Simulation summary

BaP3 in C2/m, Ge_P, site 4i at 0.41 0 0.02 / HSE06 / charge-state transition level (0/+1) referenced to the VBM 0.03 eV / charge-state transition level (0/+1) under the CBM 1.14 eV / charge-state transition level (−1/0) referenced to the VBM 0.41 eV / charge-state transition level (−1/0) under the CBM 0.76 eV